Calculated properties

Calculations on intermetallic Ba2AgIn3 (space group No. 8) with DFT (r2SCAN) yield a cell volume (12 atoms) of 380.9 Å³. Calculations on rhombohedral KNbO3 with mBEEF yield a unit cell volume (hexagonal axes) of 200.5 Å³, a number of atoms in the cell of 15 and a volume per atom of 13.37 Å³. With DFT (LDA), we obtain for Br (space group Pbcm) a unit cell volume (8 atoms) of 232.4 Å³. Calculations on the hafnium nickel silicide Hf2NiSi2 (space group No. 127) with MS-B86bl yield a cell volume V (10 atoms) of 155.0 Å³. Calculations on intermetallic HfTaRu2 (space group No. 225) with SevenNet-l3i5 (machine-learned potential) yield a unit cell volume of 265.0 Å³ and a number of formula units Z of 4. Calculations on the hafnium titanium phosphide HfTiP (space group No. 189) with DFT (LDA) yield a unit cell volume of 137.8 Å³ and a number of atoms in the cell of 9. With DFT (r2SCAN), we obtain for Ag3PS4 (space group Pmn21) a unit cell volume (16 atoms) of 343.5 Å³ and a volume per atom of 21.47 Å³. With PBEsol+D3(BJ), we obtain for the magnesium cadmium telluride MgCd5Te6 (space group No. 6) a unit cell volume of 400.7 Å³, a number of formula units Z of 1 and a volume per atom of 33.39 Å³.